| crystal | symmetry | case | method | remark | result |
|---|---|---|---|---|---|
| Al8Si | I4/mmm | - | r2SCAN | - | Eliashberg coupling constant λ 0.54; relative contribution of the three lowest phonon branches to λ 19 %; SC transition temperature (Tc) 2.6 K; superconducting critical temperature Tc (anisotropic calculation) 2.8 K; McMillan superconducting critical temperature 2.9 K; Allen–Dynes Tc 3.0 K |
| amorphous Si76Sr14Al5B5 oxide | - | - | r2SCAN+rVV10 | a learned potential made the glass | cv (harmonic, 500 K) 0.864 J/(g K); cv (harmonic, 600 K) 0.918 J/(g K) |
| Sc2Pd5Au5 | C2/m | - | r2SCAN | - | bulk modulus K 155 GPa |
| TaCoRu | P6_3/mmc | - | r2SCAN | - | reflectance at a wavelength of 450 nm 54 %; reflectance at a wavelength of 550 nm 58 %; reflectance at a wavelength of 633 nm 57 %; reflectance at a wavelength of 650 nm 57 % |
| Ge in place of Si at the interface of C54-TiSi2(111) on Si(001) | - | 1.12×10¹⁴ per cm² | r2SCAN | an idealized interface; this method failed its lab check | interface segregation energy E_seg with respect to bulk Si -0.02 eV; impurity segregation energy at the interface with respect to bulk TiSi2 (C54) -0.32 eV; ΔE(Si → C54-TiSi2) for the dopant, bulk to bulk 0.29 eV; change in n-type Schottky barrier height (doped − undoped) -0.01 eV |
| Mg5NiPd2In2 | P4/mbm | - | r2SCAN | - | dNN(Mg–Ni) 2.64 angstrom; dNN(Mg–Pd) 2.64 angstrom; dNN(Pd–In) 2.84 angstrom |
| Li2BeSiTe4 | P1 | - | BEEF-vdW | doubtful: it includes the strain energy of another functional's geometry | total energy with respect to the I-4-ordered phase 95.55 meV/atom |
| CaAgP | P-62m | - | r2SCAN | may be too low, without LO-TO splitting | phonon cut-off frequency ν_max 295 cm⁻¹ |